DFT results

When FeIn2S4 (Fd-3m) is calculated with DFT-r2SCAN, the Bader partial charge averaged over Fe sites is 1.13 e, the Bader partial charge averaged over In sites is 1.45 e and the Bader partial charge averaged over S sites is -1.01 e.
We ran DFT-r2SCAN on Zn2Ga5Al5 (C2/m) and found that its unscreened free-carrier plasma energy ħω_p is 8.57 eV, its smallest eigenvalue of the unscreened plasma frequency tensor is 7.42 eV, its lowest plasmon frequency is 14.20 eV, its localised surface plasmon Q factor (−ε1/ε2) for 633 nm light is 1.4, its solar absorptance αs (opaque) is 13 % and its visible light transmittance of a 10 nm film is 9 %.